Computed values

With r²SCAN with HSE06 band edges, we obtain for a La(Ca) center in SrCaSn (Pnma) (growth conditions giving the lowest defect formation energy) a defect formation energy at the valence band maximum (q = +1) of -0.37 eV and a defect formation energy at the valence band maximum (q = 0) of 0.29 eV.
With r²SCAN with HSE06 band edges, we obtain for a Pb(Bi) center in BiBO₃ (P2₁/c) (growth conditions giving the lowest defect formation energy) a defect formation energy at the valence band maximum (q = 0) of 1.22 eV and a defect formation energy at the valence band maximum (q = -1) of 2.07 eV.